Computed values

Task: estimate the PBEsol result for rhombohedral LuRhF6 [R-3, rhombohedral].
Answer: lowest optical phonon at the zone centre (negative if imaginary) 97.64 cm⁻¹, mean electronic relative permittivity 2.781 and long-wavelength refractive index (mean over directions) 1.668

Q: What does r2SCAN give for orthorhombic K3PH6 [Cmc21, orthorhombic]?
A: The electron density of states mass is 1.8 m_e, the effective density of conduction states at 300 K is 5.9e+19 per cm³, the distance to the next conduction band is 0.00 eV, the hole mass is 2.7 m_e, the hole density of states mass is 4.4 m_e and the effective density of valence states at 300 K is 2.3e+20 per cm³.

Task: estimate the r2SCAN with spin–orbit coupling result for p-type conduction in spinel Y2ZnS4 (remark: The undoped crystal's own electrons and holes change the coefficient by 10 μV/K or more up to 10¹⁸ per cm³ at 900 K, and the second set's often at heavier doping and lower temperature too. Those values hang on the gap, and on giving electrons and holes the same relaxation time. r2SCAN usually makes a gap too narrow. HSE06 gives these bands a gap of 1.61 eV).
Answer: Seebeck coefficient at 900 K (doping 1e+18 per cm³) 677 μV/K, Seebeck coefficient at 900 K (doping 1e+19 per cm³) 535 μV/K, Seebeck coefficient at 900 K (doping 1e+20 per cm³) 339 μV/K and Seebeck coefficient at 900 K (doping 1e+21 per cm³) 158 μV/K

Task: estimate the r2SCAN+U result for monoclinic Mn2P2O7 [P21/c, monoclinic].
Answer: rms displacement at 298 K (O, a) 0.105 Å, rms displacement at 298 K (O, b) 0.108 Å and rms displacement at 298 K (O, c) 0.108 Å

Q: What does HSE06+BSE give for trigonal MnSe [P-3m1, trigonal] ((0001) plane strained biaxially by -1%)?
A: The binding energy of the lowest direct exciton is 0.361 eV, the reflectance at 589 nm is 20.07 % and the refractive index at 589 nm is 2.623.
Experimentally, unstrained MnSe (Fm-3m) has a refractive index of 2.83 (extrapolated to infinite wavelength).

Task: estimate the r2SCAN result for LaScCu2Ge2 [P-3m1].
Answer: volume 19.0 Å³ per atom

Task: estimate the r2SCAN result for orthorhombic KBeP3O9 [P212121, orthorhombic] (T/K = 300).
Answer: lattice thermal conductivity in 100 nm grains 1.2 W/(m K) and isochoric heat capacity 1.84 MJ/(m³ K)

Q: What does r2SCAN+rVV10 give for monoclinic AsP [P2/m, monoclinic] (remark: metallic, and in good metals electrons carry most of the heat)?
A: The bulk over shear modulus is 1.44, the longitudinal sound speed is 3.70 km/s, the transverse sound speed is 2.22 km/s, the mean sound speed is 2.46 km/s, the Debye temperature is 261 K and the minimum lattice thermal conductivity is 0.58 W/(m K).

Task: estimate the r2SCAN result for monoclinic LiBa3IrO6 [C2/c, monoclinic].
Answer: sizes of spin moments (with spin-orbit coupling, Ir) 0.73 μB

Q: What does r2SCAN give for triclinic Zn2B2O5 [P-1, triclinic]?
A: The electron mass (at 9° from the normal to the bc plane) is 0.39 m_e, the electron mass (at 8° from c) is 0.47 m_e and the electron mass (at 10° from the normal to the ac plane) is 0.49 m_e.

Q: What does r2SCAN give for rhombohedral MgAuZnGa [R3m, rhombohedral]?
A: The mean Bader basin volume (Mg) is 6.5 Å³, the mean Bader basin volume (Au) is 28.4 Å³, the mean Bader basin volume (Zn) is 18.7 Å³ and the mean Bader basin volume (Ga) is 18.9 Å³.

Task: estimate the r2SCAN result for cubic Hf3TiCN3 [Pm-3m, cubic].
Answer: energy of formation -1.72 eV per atom

Q: What does r2SCAN give for cubic Be3CrN4 [P-43m, cubic]?
A: The shear modulus is 135 GPa and the Young's modulus is 334 GPa.

Task: estimate the r2SCAN result for PrRhIn [P-62m].
Answer: mean Bader basin volume (Pr) 20.8 Å³, mean Bader basin volume (Rh) 24.9 Å³ and mean Bader basin volume (In) 22.5 Å³

Q: What does r2SCAN give for cubic V6FePt [Pm-3, cubic]?
A: The states at the Fermi level per eV per atom of its element (V 3d) is 0.68, the states at the Fermi level per eV per atom of its element (Fe 3d) is 0.47 and the states at the Fermi level per eV per atom of its element (Pt 5d) is 0.16.

Q: What does r2SCAN with HSE06 band edges give for Sb at a substitutional site (Sb_Si) in diamond cubic Si (at the chemical potential limit most favorable to the defect) (remark: further charges may be stable)?
A: The formation energy with Fermi level in mid gap is 0.69 eV.